| Crystal | Symmetry | Method | Result |
|---|---|---|---|
| CaAg3Ga2 | #65 | rev-vdW-DF2 | volume of the conventional unit cell (12 atoms) 238.6 Å³; volume per atom 19.88 Å³ |
| Mg2Sc2Co | #139 | LDA | volume of the conventional unit cell 186.5 Å³; number of atoms in the cell 10; volume per atom 18.65 Å³ |
| Sn2HfSiO8 | C2 | MACE-MPA-0+D3(BJ) (machine-learned potential) | volume of the conventional unit cell 462.8 Å³; number of formula units Z 2 |
| ordered Ge0.25Si0.75 | #12 | r2SCAN | volume of the conventional unit cell (16 atoms) 331.2 Å³ |
| K2MnCl3 | #12 | r²SCAN+U+rVV10 | volume of the conventional unit cell (Z = 4) 722.6 Å³ |
| Li3Fe2CrO6 | #12 | r2SCAN | volume of the conventional unit cell 214.1 Å³; number of atoms in the cell 24 |
| wurtzite ZnTe | P63mc | LDA | volume of the conventional unit cell (Z = 2) 106.5 Å³; volume per atom 26.64 Å³ |
| YPt5 | #191 | AM05 | volume of the conventional unit cell (Z = 1) 105.7 Å³; volume per atom 17.61 Å³ |
| NaAlF4 | #63 | r²SCAN+rVV10 | volume of the conventional unit cell 279.8 Å³; number of formula units Z 4 |
| 2H-SiC | #186 | PET-OMat-S (machine-learned potential) | volume of the conventional unit cell 42.01 Å³; number of atoms in the cell 4 |
| BaAu3Zn2 | P6/mmm | r2SCAN | volume of the conventional unit cell (Z = 1) 127.0 Å³ |
| C3H12InN | #160 | HSE06+D3(BJ) | volume of the conventional unit cell (hexagonal axes) 537.1 Å³; number of formula units Z 3 |